DFT (r2SCAN) gives Ca3Pa2ZrN6 (C2/m) a conventional cell volume (24 atoms) of 351.6 Å³ and a volume per atom of 14.65 Å³. r2SCAN+rVV10 predicts that CN4Th2 (P-3m1, No. 164) has a conventional cell volume (Z = 1) of 113.8 Å³. r2SCAN+rVV10 gives C8H5F (P21, No. 4) a conventional cell volume of 290.1 Å³ and a number of formula units Z of 2. DFT (LDA) gives PbTe (lead monotelluride) (P63/mmc, No. 194) a conventional cell volume of 163.3 Å³ and a number of atoms in the cell of 4. DFT (r2SCAN) gives Ca3NaO9Ta2 (P-3m1, No. 164) a conventional cell volume of 196.6 Å³, a number of formula units Z of 1 and a volume per atom of 13.10 Å³. BEEF-vdW gives CMo2Zn2 (P63/mmc, No. 194) a conventional cell volume of 149.6 Å³ and a number of formula units Z of 2. DFT-PBEsol gives ZnO2 (Pa-3) a conventional cell volume (Z = 4) of 116.0 Å³ and a volume per atom of 9.666 Å³. DFT-PBE predicts that PtCo3Al4 (P4/mmm) has a conventional cell volume (Z = 1) of 99.08 Å³ and a volume per atom of 12.38 Å³. DFT (r2SCAN) gives B2Pt3 (R-3c, No. 167) a conventional cell volume (hexagonal axes, Z = 6) of 368.5 Å³. PBE+D4 gives As2Ga3Sb (P3m1, No. 156) a conventional cell volume (Z = 1) of 149.6 Å³. DFT-PBE predicts that Ag2NiSn (Pmm2) has a conventional cell volume (8 atoms) of 138.4 Å³. r2SCAN+rVV10 gives Cl6CsIn2Pu (P1, No. 1) a conventional cell volume (10 atoms) of 323.1 Å³. PET-OMat-S+D3(BJ) (machine-learned potential) predicts that ordered AlP0.2As0.8 (I-4, No. 82) has a conventional cell volume of 444.7 Å³ and a number of atoms in the cell of 20. PET-OMAD-S (machine-learned potential) predicts that In6GaSb7 (R3m) has a conventional cell volume (hexagonal axes, 42 atoms) of 1419 Å³ and a volume per atom of 33.78 Å³. r2SCAN+rVV10 gives RbLiSb2O6 (P63/mcm) a conventional cell volume of 314.8 Å³, a number of atoms in the cell of 20 and a volume per atom of 15.74 Å³. SevenNet-0+D3(BJ) (machine-learned potential) gives Ba3Ga2O6 (R-3c, No. 167) a conventional cell volume (hexagonal axes, 66 atoms) of 1206 Å³. DFT (r2SCAN) predicts that Ba2CeO6Pd (Fm-3m, No. 225) has a conventional cell volume (Z = 4) of 594.0 Å³ and a volume per atom of 14.85 Å³. PET-OMat-S (machine-learned potential) predicts that Au2Ba3Ge4 (C2/m, No. 12) has a conventional cell volume of 517.6 Å³ and a number of formula units Z of 2. DFT (r2SCAN) predicts that B16Hg2Ta5Ti2W2 (R-3m, No. 166) has a conventional cell volume (hexagonal axes, Z = 3) of 816.5 Å³. BEEF-vdW predicts that Nb5V2 (R-3m, No. 166) has a conventional cell volume (hexagonal axes) of 355.3 Å³, a number of formula units Z of 3 and a volume per atom of 16.92 Å³. r2SCAN+rVV10 gives C15H12N10O2 (P-1, No. 2) a conventional cell volume (Z = 2) of 755.0 Å³. r2SCAN+rVV10 predicts that NNbTe (P4/nmm, No. 129) has a conventional cell volume of 113.3 Å³ and a number of formula units Z of 2. DFT-PBEsol gives MgGa2O4 (Cmcm) a conventional cell volume (28 atoms) of 264.0 Å³. DFT-PBEsol gives SnTi2 (P63/mmc, No. 194) a conventional cell volume of 106.1 Å³, a number of atoms in the cell of 6 and a volume per atom of 17.68 Å³.